Simulation summary

According to AM05, ordered Cs₀.₇₅K₀.₂₅H (Cmmm) has a unit cell volume of 486.6 Å³ and a number of atoms in the cell of 16. At the r2SCAN+SOC level, A15 Nb₃Ir shows a unit-cell volume of 136.6 Å³ and a number of formula units Z of 2. According to PET-MAD-S 1.6 (machine-learned potential), HfCuGa2 (Cmcm) has a cell volume V of 251.0 Å³ and a number of formula units Z of 4. According to DFT-PBE, double perovskite Cs₂NaYBr₆ has a unit cell volume (Z = 4) of 1457 Å³.